Computed values

formula & space group & system & method & remark & result \\
\hline
baddeleyite-type hafnium(IV) oxide & - & substitutional fluorine impurity at the oxygen site next to nitrogen at an interstitial site & PBE0 & F_O–N_i(-2) can rearrange into a lower defect; F_O–N_i can rearrange into a lower defect; N_i(-3) can rearrange into a lower defect; the host may rearrange around N_i(-3); N_i can rearrange into a lower defect & binding energy of the complex (isolated defects minus complex) for F_O^{1+} + N_i^{3-} ⇌ (F_O-N_i)^{2-} 1.49 eV \\
DyAlO3 (dysprosium orthoaluminate) & Pnma, No. 62 & 300 K & r2SCAN meta-GGA & - & Λ_median of heat-carrying phonons 94 nm; median group velocity v_g of the heat carriers 3.3 km s⁻¹; τ_median of heat-conducting phonons 25 ps \\
Ba5Zn2(BO3)4F2 & C2/c & - & r2SCAN meta-GGA & - & root-mean-square displacement of barium atoms along a at 298 K 0.092 Å; square root of the b-axis mean-square displacement of Ba at 298 K 0.100 Å; root-mean-square displacement of barium along the c axis at 298 K 0.097 Å; root-mean-square displacement of zinc atoms along a at 298 K 0.093 Å; square root of the b-axis mean-square displacement of Zn at 298 K 0.096 Å; root-mean-square displacement of zinc along the c axis at 298 K 0.101 Å \\
Hf2Al2Ca3SiO12 & I41/acd, No. 142 & - & PBEsol, at the ground state's structure & - & estimated depth of the Ce³⁺ 5d level below the conduction band edge 0.78 eV \\
AlTaZr & Imma, No. 74 & - & r2SCAN meta-GGA & - & interband ε_2 at 3 eV 14; interband ε_2 at 5 eV 7.5 \\
TaNbMo8 & Cmmm & +2% biaxial strain in the (001) plane & r2SCAN meta-GGA & - & cell length a 4.581 Å; unit-cell parameter b 16.26 Å; c 4.406 Å; ρ_calc 10.54 g/cm³; mean NN distance 2.712 Å; minimum distance from Nb to its nearest neighbors 2.776 Å \\
LaRuSn & Pnma & - & r2SCAN meta-GGA & - & absorption cross section per particle volume (C_abs/V) for a small sphere immersed in water, 400 to 700 nm 14 μm²/μm³; absorption cross section per particle volume (C_abs/V) for a small sphere immersed in water, 700 to 1350 nm 5.9 μm²/μm³ \\
HfPdAs & P-62m & - & r2SCAN meta-GGA & - & theoretical band gap 0.0 eV \\
SnLu3C & Pm-3m, No. 221 & (100)-oriented surface, outermost layer Lu2C, subsurface LuSn & r2SCAN meta-GGA & - & vacuum work function 3.5 eV \\
PtAcKO3 & C2/m, No. 12 & - & HSE06 hybrid DFT & - & theoretical band gap 2.1 eV \\
Zn5Au & P21/m, No. 11 & -2.25% equibiaxial strain in (010) & r2SCAN meta-GGA & - & longest Zn–neighbour distance in the first coordination sphere 2.957 Å; lattice strain Δd/d_0 of the (010) planes 2.466 % \\
Al2NiZr & Pnma, No. 62 & - & r2SCAN meta-GGA & - & spectral extent of optical hyperbolicity 0.00 eV; ⟨ε_2^inter⟩ (800–2500 nm) 41 \\